Simulation summary

formula & symmetry & theory & remark & magnetic moment per formula unit [μB] \\
\hline
Bi2FeAlO6 & Pc & r2SCAN+U & - & 0.00 \\
WRe & Pm-3m & DFT-PBE & - & 0.00 \\
Ag3SbTe3 & R-3 & r2SCAN+rVV10 & - & 0.00 \\
CuZrF6 (copper(II) hexafluorozirconate) & I4/m & OFR2 & other calculations of this phase find no net moment & 1.00 \\
BiRh2O6 & Pnnm & DFT-r2SCAN & - & 1.00 \\
full-Heusler MnPd2Sn & - & DFT-r2SCAN & - & 4.39 \\
SnCrO2F2 & C2/c & DFT-r2SCAN & - & 0.00 \\
GaAlTeSe2 & Cc & rev-vdW-DF2 & - & 0.00 \\
Zr2TcRu & Fm-3m & DFT-r2SCAN & - & 0.00 \\
Co4Al3Ni3 & P3m1 & DFT-HSE06 & another spin order may be lower & 9.03 \\
Nb6Ni16Ge7 & Fm-3m & DFT-r2SCAN & - & 0.00 \\
Hf3Zr6O & Cmc21 & DFT-r2SCAN & - & 0.00 \\